DFT results

Task: estimate the Boltzmann equation in r2SCAN+rVV10 result for BiRbSr (#129) (temperature: 300).
Answer: mean lattice thermal conductivity in r2SCAN with dispersion forces at 300 K 0.65 W/(m K)

Task: estimate the Boltzmann equation in r2SCAN+rVV10 result for MgPo (#216) (temperature: 300).
Answer: mean lattice thermal conductivity in r2SCAN with dispersion forces at 300 K 8.35 W/(m K)